Computed values

C₉H₁₀ClNO (space group P1̄) by r2SCAN+rVV10 => per-atom electron population of the occupied N(2p) states 3.4, barycentre of the filled part of the N 2p band referenced to the valence band edge E_v -6.22 eV, per-atom electron population of the occupied Cl(3p) states 5.1, barycentre of the filled part of the Cl 3p band referenced to the valence band edge E_v -3.70 eV